{"formula": "NaLiTiF6", "sg": "P312", "xc": "DFT-r2SCAN", "volume of the unit cell (Z = 1) [Å³]": 101.4}
{"formula": "Ca2MnO4", "sg": "Pbam", "xc": "r2SCAN+U", "unit cell volume [Å³]": 164.5, "number of atoms in the cell": 14, "volume per atom [Å³]": 11.75}
{"formula": "V4ZnGa3", "sg": "Pmna", "xc": "DFT-r2SCAN", "cell volume [Å³]": 222.7, "number of atoms in the cell": 16, "volume per atom [Å³]": 13.92}
{"formula": "CaY2Au2ZnIn3", "sg": "Imm2", "xc": "DFT-HSE06", "volume of the conventional unit cell [Å³]": 827.2, "number of formula units Z": 4, "volume per atom [Å³]": 22.98}
{"formula": "SnGeO4", "sg": "Cmmm", "xc": "DFT (LDA)", "cell volume [Å³]": 124.5, "number of formula units Z": 2}
{"formula": "CoPdZn3", "sg": "P4/mmm", "xc": "DFT-PBE", "volume of the conventional unit cell [Å³]": 134.6, "number of formula units Z": 2}
{"formula": "CrVO3(OH)", "sg": "Pm", "xc": "DFT-r2SCAN", "unit-cell volume [Å³]": 61.53, "number of atoms in the cell": 7, "volume per atom [Å³]": 8.790}
{"formula": "Sc8Si", "sg": "I4/mmm", "xc": "DFT-PBEsol", "unit cell volume (18 atoms) [Å³]": 390.9}